Calculated properties

Hf2PtSe4Te2 [Cm] was studied in rVV10, where its conventional cell volume (18 atoms) equals 476.0 Å³.